With PBEsol, harmonic, we obtain for Cs₂Te (Fm3̄m, No. 225) a ratio of upper to lower edge frequency of the lowest phonon band gap (PBEsol, 1 if no gap) of 1, a ZPE (PBEsol) of 9.9 meV/atom, a vibrational contribution to the entropy at T = 298 K from DFT-PBEsol of 182.1 J/(mol K) and a constant-volume heat capacity at 298 K (PBEsol, harmonic approximation) of 74.4 J/(mol K). Calculations on Ga₃Ti₅ (I4/mcm, No. 140) (double counting: fixed, kelvin: 600) with PBEsol+DMFT at 600 K with a fixed double counting yield a magnetic-ion character at the poorer band edge in DMFT, set to 0 if gapless or if a wide band determines the gap of 0.0 % and an electronic heat capacity coefficient by DMFT of 36.8 mJ/(mol K²). With PET-OMAD-S (machine-learned potential), we obtain for RuTi (R3̄m, No. 166) an average linear CTE at room temperature of 7.693 10⁻⁶/K, an average Grüneisen parameter at room temperature of 1.772, a heat capacity at constant pressure (300 K) of 46.16 J/(mol K) and a third-law entropy at 298.15 K of 53.66 J/(mol K). With PBEsol, harmonic, at constant volume, we obtain for TiNa₂F₆ (P3̄1m, No. 162) a constant-volume heat capacity at 298 K (PBEsol, harmonic approximation) of 190.8 J/(mol K). Calculations on MgPd₆BBi (P4/nmm, No. 129) with PBEsol, quasi-harmonic to first order, at constant pressure, with the electrons' part, if any yield a constant-pressure heat capacity at room temperature calculated with PBEsol of 215.1 J/(mol K). With a learned potential, harmonic, on a structure that the potential relaxed and DFT didn't, we obtain for CuYSb₂ (P4/nmm, No. 129) (element: Sb) an ω_upper/ω_lower of the lowest phonon gap (MLIP, 1 if none) of 1, a vibrational zero-point energy calculated with a machine learning force field of 23.0 meV/atom, a vibrational contribution to the entropy at T = 298 K (ML potential) of 160.4 J/(mol K), a centroid of the Sb partial VDOS from a machine-learned force field (MLFF) of 121 cm⁻¹ and a 1D u_rms (Sb, 298 K, ML potential) of 0.090 Å. Calculations on TiHfH₃ (Cmme, No. 67) (element: H) with PBEsol, harmonic, at constant volume yield a constant-volume heat capacity at 298 K (PBEsol, harmonic approximation) of 53.5 J/(mol K). With PBEsol, we obtain for AlInPSb (P3m1, No. 156) a lowest zone-center optical phonon frequency (negative if imaginary) of 46.74 cm⁻¹, an average linear CTE at room temperature of 4.076 10⁻⁶/K, an in-plane (⊥ c) coefficient of linear thermal expansion at room temperature of 4.307 10⁻⁶/K, a CTE ∥ c at room temperature of 3.613 10⁻⁶/K, an average Grüneisen parameter at room temperature of 0.519 and a heat capacity at constant pressure (300 K) of 90.84 J/(mol K).